Calculated properties

At the DFT (r2SCAN) level, cerium magnesium nickel arsenide (CeMgNi2As2) (P-3m1, no. 164) shows a resistivity–mean free path product along the worst axis of 25.6 ×10⁻¹⁶ Ω m².

According to DFT (r2SCAN), sodium lithium uranium sulfide (Na3LiU3S8) (R-3m, no. 166) has an absolute value of the spin moment μ_S at the U site (SOC included) of 1.78 μB and a net spin magnetisation including spin-orbit coupling of 5.67 μB per formula unit.

At the DFT (r2SCAN) level, thallium iron sulfide (Tl3Fe2S4) (Pnma, no. 62) shows a net magnetic moment μ of 0.00 μB per atom.

According to PBEsol on HSE06 bands, electrons in the conduction band of diamond (C) (remark: The power factor isn't converged with the carriers' mesh of wavevectors) has a drift mobility at room temperature of 2700 cm2/V·s, a weighted carrier mobility at room temperature of 5500 cm2/V·s, a diffusion coefficient D at room temperature of 70 cm²/s, a momentum relaxation time at room temperature of 580 fs, an acoustic phonon contribution to resistivity (to the nearest 5%) of 70 and a conductivity effective mass at room temperature of 0.38 m0.

At the DFT (LDA) level, YInSi2O7 (C2) (remark: doubtful: it includes the strain energy of another functional's geometry) shows a ΔH_f of -3.04 eV/atom.

At the DFT (r2SCAN) level, magnesium zirconium rhodium germanide (Mg2ZrRh4Ge) (P4/mmm, no. 123) shows a C11 of 261 GPa, a C12 of 108 GPa, a C13 of 145 GPa, a C33 of 220 GPa, a C44 of 74.8 GPa and a C66 of 94.5 GPa.

According to DFT (r2SCAN), strontium gallium protactinium oxide (Sr2GaPaO6) (P21/c, no. 14) has a magnitude of the Ga quadrupole coupling constant of 1.33 MHz, a highest-frequency Ga NQR line of 0.714 MHz, a V_zz(Pa) of -6.10 ×10²¹ V/m² and a η of the EFG at Pa of 0.90.

According to DFT (r2SCAN), SrCoAuP (P4/nmm) has a net magnetic moment μ of 0.00 μB per atom.

According to hybrid DFT (HSE06), strontium cadmium tungsten oxide (SrCdW2O8) (I-4, no. 82) has a crystallographic density D_x of 6.995 g cm⁻³, an avg. NN distance r_NN of 1.906 Å, a lattice parameter a of 5.347 Å, a cell parameter along the c axis of 11.55 Å and an average distance from the Cd site to its 8 nearest neighbors of 2.488 Å.

According to hybrid DFT (HSE06), MgOs2O6 (Pnn2) has a calculated band gap of 1.80 eV.

According to DFT-PBEsol, intermetallic MgTiAuAg (F-43m, no. 216) has a lowest optical-branch frequency at the BZ center (negative for an imaginary mode) of 85.76 cm⁻¹, a λ_e-ph of 0.305 and an electron mean free path λ (300 K) of 5.562 nm.

According to DFT-PBEsol, gold gallium telluride (AuGaTe2) (I4/mcm, no. 140) has an average DOS within approximately ±0.2 eV of the Fermi level of 0.579 states/eV per atom.

At the DFT-PBEsol level, intermetallic Pd4CuNiIn6 (I4/mmm, no. 139) shows an average DOS within approximately ±0.4 eV of the Fermi level of 0.309 states/eV per atom, a G_Hill of 33.77 GPa, a Young's modulus (Voigt–Reuss–Hill average) of 93.31 GPa, a C11 of 192.0 GPa, a C12 of 75.68 GPa and a C13 of 123.1 GPa.

At the HSE06 + SOC level, holes in rucklidgeite (PbBi2Te4) (R-3m) shows a (PF/τ)_max (300 K) of 18 ×10¹⁰ W/(m K² s) and a (PF/τ)_max (600 K) of 37 ×10¹⁰ W/(m K² s).

At the r2SCAN+rVV10 level, the (101) face of Cl5CsI2 (P-1, no. 2) shows a surface energy of 0.16 J m⁻².

At the hybrid DFT (HSE06) level, lead tin telluride (PbSnTe2) (R3m, no. 160) shows a calculated E_g^dir of 0.83 eV.

According to DFT (r2SCAN), intermetallic ScIr7 (Fm-3m, no. 225) has a CIE L* of 87, a CIE a* of 0.00, a CIELAB b* (+ yellow, − blue) of 2 and a CIELAB chroma C* of 2.

According to hybrid DFT (HSE06), MgInAlS4 (P3m1) has a calculated E_g^dir of 2.50 eV.

At the PET-OMat-S (machine-learned potential) level, hafnium tungsten vanadium nitride (HfW4VN6) (P3m1, no. 156) (remark: not the ground state) shows a V/N of 10.3 A^3/atom.

At the DFT (r2SCAN) level, intermetallic Ir2PtInSn2 (Amm2, no. 38) shows a crystallographic density D_x of 12.87 g cm⁻³, a decomposition energy (negative if stable) of 47 meV atom⁻¹, a cohesive energy per atom of 5.15 eV/atom and a DOS(E_F) of 0.25 per eV per atom.

According to DFT (r2SCAN), B2Ba4N4O (Cmce, no. 64) has a magnitude of the O quadrupole coupling constant of 0.925 MHz, a highest-frequency O NQR line of 0.277 MHz, a V_zz(N) of -1.76 ×10²¹ V/m², a η of the EFG at N of 0.61, a magnitude of the N quadrupole coupling constant of 0.871 MHz and a highest-frequency N NQR line of 0.787 MHz.

At the rVV10 level, lead manganese iodide (PbMn2I6) (C2/m, no. 12) shows a lowest optical-branch frequency at the BZ center (negative for an imaginary mode) of 25.45 cm⁻¹.

At the DFT (r2SCAN) level, Ga2AsP (001) covered by Zr5Ge3 shows a γ_int of 0.24 J m⁻².

At the DFT (r2SCAN) level, NbPdPt2 (Pmmn) shows an elastic shear modulus of 91.6 GPa, a Young's modulus of 245 GPa, a Poisson's ratio ν of 0.34, a crystallographic density D_x of 15.8 g cm⁻³, a modulus of hydrostatic compression of 255 GPa and a universal elastic anisotropy index of 0.48.